First-principles data

DFT-HSE06 predicts that Ga2Al4N3As3 (P3m1) has a conventional cell volume of 194.2 Å³ and a number of formula units Z of 1. PET-OMat-S (machine-learned potential) gives Nb2O5 (Pmma) a unit cell volume of 183.9 Å³ and a number of atoms in the cell of 14. DFT-PBEsol gives HgZn2Te3 (P3m1) a unit cell volume of 179.4 Å³ and a number of formula units Z of 1. DFT-r2SCAN predicts that SmAlO3 (Pnma) has a volume of the unit cell (Z = 4) of 208.8 Å³ and a volume per atom of 10.44 Å³.